Computed values

orthorhombic La<sub>4</sub>RuGe<sub>3</sub> (lanthanum ruthenium germanide) (Pmm2); r²SCAN; plasma frequency 1.76 eV; rms Fermi velocity 2.53 ×10⁵ m/s; resistivity times mean free path 43.1 ×10⁻¹⁶ Ω m²; lowest plasma frequency 0.75 eV; highest plasma frequency 2.25 eV; resistivity times mean free path along best axis 28.8 ×10⁻¹⁶ Ω m²
Pd3Cu2Au6 (P-1); r²SCAN; plasma frequency 6.03 eV; rms Fermi velocity 8.78 ×10⁵ m/s; resistivity times mean free path 12.4 ×10⁻¹⁶ Ω m²; lowest plasma frequency 5.43 eV; highest plasma frequency 6.43 eV; resistivity times mean free path along best axis 11.0 ×10⁻¹⁶ Ω m²
BaSn3As3 (R-3); r2SCAN+rVV10; plasma frequency 1.81 eV; rms Fermi velocity 5.37 ×10⁵ m/s; resistivity times mean free path 84.5 ×10⁻¹⁶ Ω m²; lowest plasma frequency 0.67 eV; highest plasma frequency 2.17 eV; resistivity times mean free path along best axis 59.8 ×10⁻¹⁶ Ω m²
La2Cu3Ga (Fmmm); r²SCAN; plasma frequency 3.16 eV; rms Fermi velocity 3.04 ×10⁵ m/s; resistivity times mean free path 17.1 ×10⁻¹⁶ Ω m²; lowest plasma frequency 2.36 eV; highest plasma frequency 3.53 eV; resistivity times mean free path along best axis 14.2 ×10⁻¹⁶ Ω m²
tetragonal SrPdGaGe<sub>2</sub> (strontium palladium gallium germanide) (I-4m2); r²SCAN; plasma frequency 4.24 eV; rms Fermi velocity 7.21 ×10⁵ m/s; resistivity times mean free path 20.3 ×10⁻¹⁶ Ω m²; lowest plasma frequency 3.61 eV; highest plasma frequency 4.52 eV; resistivity times mean free path along best axis 18.4 ×10⁻¹⁶ Ω m²
tetragonal V<sub>2</sub>MoO<sub>6</sub> (vanadium molybdenum oxide) (P4<sub>2</sub>/mnm); r2SCAN+U; plasma frequency 2.52 eV; rms Fermi velocity 3.87 ×10⁵ m/s; resistivity times mean free path 31.0 ×10⁻¹⁶ Ω m²; lowest plasma frequency 2.17 eV; highest plasma frequency 2.68 eV; resistivity times mean free path along best axis 27.6 ×10⁻¹⁶ Ω m²
CrAl3 (Pm-3m); r²SCAN; plasma frequency 5.50 eV; rms Fermi velocity 7.37 ×10⁵ m/s; resistivity times mean free path 12.9 ×10⁻¹⁶ Ω m²; spin polarisation of current -15 %
tetragonal intermetallic NiAgIn<sub>4</sub> (P4/mmm); r²SCAN; plasma frequency 6.85 eV; rms Fermi velocity 10.5 ×10⁵ m/s; resistivity times mean free path 11.3 ×10⁻¹⁶ Ω m²; lowest plasma frequency 6.20 eV; highest plasma frequency 7.15 eV; resistivity times mean free path along best axis 10.5 ×10⁻¹⁶ Ω m²
rhombohedral Ti<sub>2</sub>GaN (titanium gallium nitride) (R3m); r²SCAN; plasma frequency 3.77 eV; rms Fermi velocity 4.07 ×10⁵ m/s; resistivity times mean free path 14.8 ×10⁻¹⁶ Ω m²; lowest plasma frequency 2.75 eV; highest plasma frequency 4.19 eV; resistivity times mean free path along best axis 13.0 ×10⁻¹⁶ Ω m²
tetragonal intermetallic ZrPd<sub>4</sub>In<sub>3</sub> (P4/mmm); r²SCAN; plasma frequency 4.71 eV; rms Fermi velocity 5.69 ×10⁵ m/s; resistivity times mean free path 13.1 ×10⁻¹⁶ Ω m²; lowest plasma frequency 4.36 eV; highest plasma frequency 4.87 eV; resistivity times mean free path along best axis 12.8 ×10⁻¹⁶ Ω m²
orthorhombic intermetallic Mg<sub>5</sub>PdAg<sub>2</sub> (Pbam); r²SCAN; plasma frequency 6.78 eV; rms Fermi velocity 10.2 ×10⁵ m/s; resistivity times mean free path 11.4 ×10⁻¹⁶ Ω m²; lowest plasma frequency 6.60 eV; highest plasma frequency 6.96 eV; resistivity times mean free path along best axis 11.2 ×10⁻¹⁶ Ω m²
Ir₃ErB₂ (P6/mmm, #191); r²SCAN; plasma frequency 4.40 eV; rms Fermi velocity 5.78 ×10⁵ m/s; resistivity times mean free path 15.7 ×10⁻¹⁶ Ω m²; lowest plasma frequency 3.31 eV; highest plasma frequency 6.01 eV; resistivity times mean free path along best axis 8.86 ×10⁻¹⁶ Ω m²